## monoclinic Li<sub>5</sub>O<sub>5</sub>Ta (C2/m), Co-on-Li substitution, on the 4i (0.29, 0, 0.15) site
r2SCAN with HSE06 band edges results
E<sub>CBM</sub> - E(4+/3+): 4.96 eV
E(3+/2+) - E<sub>VBM</sub>: 0.95 eV
E<sub>CBM</sub> - E(3+/2+): 4.42 eV
E(2+/+) - E<sub>VBM</sub>: 2.02 eV
E<sub>CBM</sub> - E(2+/+): 3.34 eV

## InGa2TeSe2 (Cm), sheet, 2 layers
MACE-MPA-0+D3(BJ) (machine-learned potential) results
cleaving energy: 0.3 J m-2

## hexagonal AgAsBa (P6<sub>3</sub>/mmc), interstitial H atom, at the allowed chemical potentials that minimize its formation energy
r2SCAN+rVV10 with HSE06 band edges results
formation energy with the Fermi level at midgap: 0.86 eV

## orthorhombic Co<sub>2</sub>FeSc<sub>2</sub> (Immm)
r2SCAN results
second-order elastic constant C<sub>44</sub>: 18.2 GPa
second-order elastic constant C<sub>55</sub>: 37.7 GPa
second-order elastic constant C<sub>66</sub>: 60.0 GPa

## rhombohedral barium calcium tungsten oxide (R-3)
r2SCAN results
hull distance: 0.0 meV atom⁻¹
cohesive energy per atom: 6.19 eV atom⁻¹
calculated density: 6.66 g/cm³
formation energy per atom including spin-orbit coupling: -3.068 eV atom⁻¹

## C14H10F6N6 (C2/c)
r2SCAN+rVV10 results
effective mass of holes at 8° to the ab-plane normal: 1.7 m₀
m<sub>h</sub>* (8° from a): 5.0 m₀

## orthorhombic C<sub>3</sub>Ti<sub>3</sub>V (Cmcm), neutral Ti vacancy defect (site 2 of 2), 28-atom simulation cell
HSE06 results
DOS near E<sub>F</sub> (about ±0.4 eV): 0.374 states/eV per atom

## monoclinic AlB<sub>17</sub>Nb<sub>9</sub> (C2/m), dopants far apart
r2SCAN results
DOS near E<sub>F</sub> (about ±0.4 eV): 0.333 states/eV per atom
energy of the pair relative to the two isolated defects: -0.421 eV

## orthorhombic ordered Ta<sub>0.25</sub>Nb<sub>0.75</sub>VAl (Pmm2)
PBEsol results
volume per atom: 15 Å^3/atom

## monoclinic Ag<sub>5</sub>Mg<sub>2</sub> (C2/c)
r2SCAN results
ε<sub>2</sub> at 3 eV excluding the intraband (Drude) term: 3.0
ε<sub>2</sub> at 5 eV excluding the intraband (Drude) term: 3.4

## rhombohedral sodium tantalum oxide (R-3)
G0W0@r2SCAN results
offset of the lowest direct bandgap above the fundamental bandgap in one-shot GW before excitonic corrections: 0.04 eV

## Ni<sub>0.78</sub>Zr<sub>0.22</sub> metallic glass
r2SCAN results
remark: a learned potential made the glass
mass density (ρ): 8.485 g/cm³
formation energy relative to the pure elements: -0.247 eV atom⁻¹